Mg3Hg2Se5 (I-4m2) was studied in PET-OMAD-S (machine-learned potential), where its unit cell volume equals 543.8 Å³ and its number of formula units Z equals 2.
Within r²SCAN, SnNb2O6 (C2/c) is found to have a unit cell volume (36 atoms) of 469.0 Å³.
Within PET-OMAD-S (machine-learned potential), ScCu2Ga (P4/mmm) is found to have a unit cell volume of 59.66 Å³ and a number of atoms in the cell of 4.
Within r²SCAN, NiPd3Ga (C2/m) is found to have a unit cell volume of 278.2 Å³ and a number of atoms in the cell of 20.
Within OFR2, indium monoantimonide (C2/m) is found to have a unit cell volume of 105.7 Å³ and a number of atoms in the cell of 4.
LiCr4N5 (P-1) was studied in r²SCAN, where its unit cell volume equals 171.4 Å³ and its number of atoms in the cell equals 20.
B2 YRh (Pm-3m) was studied in GGA-PBEsol, where its unit cell volume (Z = 1) equals 38.70 Å³ and its volume per atom equals 19.35 Å³.
ZrCuGaSn (P-1) was studied in MACE-MPA-0 (machine-learned potential), where its unit cell volume equals 72.10 Å³ and its number of formula units Z equals 1.
Within r²SCAN, NaIn4I5 (R-3m) is found to have a unit cell volume (hexagonal axes, Z = 3) of 1224 Å³.
Within SevenNet-l3i5 (machine-learned potential), FeCoNi (Pmm2) is found to have a unit cell volume of 66.32 Å³, a number of atoms in the cell of 6 and a volume per atom of 11.05 Å³.
Within AM05, lanthanum sesquioxide (R-3) is found to have a unit cell volume (hexagonal axes, Z = 6) of 560.5 Å³.
Within rigid-ion Morse (force field), Zr3SiO8 (R-3m) is found to have a unit cell volume (hexagonal axes) of 386.6 Å³ and a number of atoms in the cell of 36.
U2SiO8·2H2O (Fddd) was studied in r²SCAN, where its unit cell volume equals 1731 Å³ and its number of formula units Z equals 8.
Within r²SCAN, Sr3CoNbN4 (P-1) is found to have a unit cell volume (72 atoms) of 1318 Å³ and a volume per atom of 18.31 Å³.
Within r²SCAN, Fe3CoGa (R-3m) is found to have a unit cell volume (hexagonal axes, 30 atoms) of 354.6 Å³.
cubic niobium-three-tin was studied in GGA-PBE, where its unit cell volume (8 atoms) equals 150.2 Å³.
LaCoGe3 (I4mm) was studied in revPBE+D3, where its unit cell volume equals 180.0 Å³ and its number of atoms in the cell equals 10.
Within HSE, Al5AsSb4 (R3m) is found to have a unit cell volume (hexagonal axes) of 841.0 Å³ and a number of atoms in the cell of 30.
BaSr2Mn3O9 (P63/mmc) was studied in PBE+U, where its unit cell volume equals 367.5 Å³ and its number of atoms in the cell equals 30.
Within PET-MAD-S 1.6+D3(BJ) (machine-learned potential), ZnAs2Te (R3m) is found to have a unit cell volume (hexagonal axes, Z = 3) of 302.0 Å³.
Cs2PdI6 (Fm-3m) was studied in PET-MAD-S 1.6+D3(BJ) (machine-learned potential), where its unit cell volume equals 1425 Å³, its number of formula units Z equals 4 and its volume per atom equals 39.58 Å³.
LaMg2Zn (Cmcm) was studied in r²SCAN, where its unit cell volume equals 395.8 Å³ and its number of formula units Z equals 4.
Rb3Ce2NpS6 (C2/m) was studied in r2SCAN+rVV10, where its unit cell volume (Z = 2) equals 703.4 Å³.
BiGaCl6 (R-3) was studied in HSE, where its unit cell volume (hexagonal axes) equals 612.2 Å³ and its number of atoms in the cell equals 24.